Computed values

| Compound | Symmetry | Theory | Calculated band gap E_g of an isolated single layer [eV] |
|---|---|---|---|
| CrSI | Pmmn | r2SCAN+rVV10 | 0.95 |